DFT results

We ran DFT (r2SCAN) on barium cerate (Imma) and found that its mass per unit volume is 6.30 g/cm3, its decomposition energy (negative if stable) is -38 meV atom⁻¹ and its cohesive energy of the solid is 6.33 eV per atom. In the lab, BaCeO3 (tetragonal perovskite) shows a density of 6.363 g/cm³ (theoretical density). We ran RPBE on BeB2C2 (Pmmn) (compare: mixture) and found that its V_RPBE is 7.99 A^3/atom and its formation energy computed using the RPBE functional is -0.083 eV per atom. When Li8TeO3 (Pm-3m) is calculated with PET-MAD-S 1.6 (machine-learned potential), the frequency of the highest optical mode at Γ in the computed cell is 725.1 cm⁻¹. When Ba2HOBr (Cmme) is calculated with r2SCAN+rVV10, the ΔHf is -2.1 eV per atom. We ran hybrid DFT (HSE06) on copper mercury aluminum selenide (CuHgAlSe3) (Cm) and found that its magnetic moment is 0.0 μB per atom. We ran rev-vdW-DF2 on PbTe (Fm-3m) (on the lattice of BaTe) and found that its VRH Poisson's ratio is 0.114, its polycrystalline longitudinal elastic wave velocity vl is 2.309 km s⁻¹, its aggregate shear-wave velocity VS is 1.524 km s⁻¹ and its Debye temperature derived from elastic moduli is 141.2 K. In the lab, unstrained PbTe (rock salt, Fm-3m) shows a Poisson's ratio of 0.28 (ultrasonic sound velocity) and a Debye temperature of 130 K (300 K). In the lab, unstrained PbTe (rock-salt, Fm-3m) shows a longitudinal speed of sound of 2910 m/s (ultrasonic) and a transverse speed of sound of 1610 m/s (ultrasonic). When the V-Ir compound V9Ir7 (I4/mmm) is calculated with DFT (PBE), the magnetic moment is 0.0 μB per atom. When barium zirconium borate (R-3) is calculated with PET-OMAD, quasi-harmonic to first order (on a structure that the potential relaxed and DFT didn't), the αL (directional avg., 300 K, ML potential) is 9.9 10⁻⁶/K, the axial thermal expansivity along a at T = 300 K using a machine-learned force field is -5.7 10⁻⁶/K, the αb (300 K, MLIP) is -5.7 10⁻⁶/K and the thermal expansion coefficient along the c axis at 300 K from a machine-learned potential is 41.0 10⁻⁶/K.